Calculated properties

compound	symmetry	method	remark	result
monoclinic MgSnAs2O8	C2/m, No. 12	hybrid DFT (HSE06)	-	unit cell volume (24 atoms) 298.6 Å³
orthorhombic BeCo2O3	Imm2, No. 44	DFT (PBE)	not the ground state	unit cell volume 116.8 Å³; number of atoms in the cell 12; volume per atom 9.732 Å³